Computed values

Ta2Se3 in P21/m, 4f core orbital of tantalum, reference: tantalum, in space group 229 / DFT-r2SCAN / Fermi-referenced EB: 23.07 eV / shift in binding energy: 1.47 eV / core-level shift excluding final-state screening: 1.57 eV / final-state screening contribution to the chemical shift: -0.09 eV
SrCa2Rh in Cmcm, 3d core orbital of rhodium, reference: rhodium, in space group 225 / DFT-r2SCAN / Fermi-referenced EB: 306.14 eV / shift in binding energy: -1.06 eV / core-level shift excluding final-state screening: -1.51 eV / final-state screening contribution to the chemical shift: 0.45 eV
MoRuP in Pnma, 3d core orbital of ruthenium, reference: ruthenium, in space group 194 / DFT-r2SCAN / Fermi-referenced EB: 279.80 eV / shift in binding energy: -0.20 eV / core-level shift excluding final-state screening: -0.45 eV / final-state screening contribution to the chemical shift: 0.24 eV
Co2Si in Pnma, Si 2p core level, reference: silicon, in space group 227 / DFT-r2SCAN / Fermi-referenced EB: 99.06 eV / shift in binding energy: 0.27 eV / core-level shift excluding final-state screening: 0.38 eV / final-state screening contribution to the chemical shift: -0.11 eV
lautite (CuAsS), 2p core orbital of copper, reference: copper, in space group 225 / DFT-r2SCAN / Fermi-referenced EB: 933.07 eV / shift in binding energy: 0.37 eV / core-level shift excluding final-state screening: -0.24 eV / final-state screening contribution to the chemical shift: 0.61 eV
antiperovskite Sc3InN, 3d core orbital of indium, reference: indium, in space group 139 / DFT-r2SCAN / Fermi-referenced EB: 443.51 eV / shift in binding energy: -0.39 eV / core-level shift excluding final-state screening: -0.38 eV / final-state screening contribution to the chemical shift: -0.01 eV